Computed values

r²SCAN run on Ca2PdCu3Ga4 (P-4m2, no. 115) finished: DOS(E_F) = 0.42 per eV per atom
r²SCAN run on Nb6MoFe (I4/mmm, no. 139) finished: DOS(E_F) = 0.75 per eV per atom
r²SCAN run on Sr2AgZn3 (Imm2) finished: DOS(E_F) = 0.71 per eV per atom
r²SCAN run on Y5RuIr2 (Pbam, no. 55) finished: DOS(E_F) = 0.59 per eV per atom
r²SCAN run on GdNi (Cmcm, no. 63) finished: DOS(E_F) = 0.69 per eV per atom
r²SCAN run on Mn5SiP2 (Immm, no. 71) finished: DOS(E_F) = 0.52 per eV per atom
r²SCAN run on ScHf3Cu2 (P4mm, no. 99) finished: DOS(E_F) = 0.80 per eV per atom
r²SCAN run on CaLa3Pd12 (P4/mmm, no. 123) finished: DOS(E_F) = 0.27 per eV per atom
r²SCAN run on LaMgAg4In2 (R-3m, no. 166) finished: DOS(E_F) = 0.47 per eV per atom
r²SCAN+rVV10 run on Cu2MgTe3 (P21/m) finished: DOS(E_F) = 0.26 per eV per atom
r²SCAN run on YScPt (P-62m, no. 189) finished: DOS(E_F) = 1.03 per eV per atom
r²SCAN run on Nb4ZnC3 (P63/mmc) finished: DOS(E_F) = 0.16 per eV per atom
r²SCAN run on V12Sn3Bi (Pmmm) finished: DOS(E_F) = 0.83 per eV per atom
r²SCAN run on SrIr6SiSb3 (P-6m2) finished: DOS(E_F) = 0.34 per eV per atom
r²SCAN run on PdPt2Ag6 (C2/m, no. 12) finished: DOS(E_F) = 0.33 per eV per atom
r²SCAN run on ordered Mg0.5Zn1.5Au (Immm, no. 71) finished: DOS(E_F) = 0.29 per eV per atom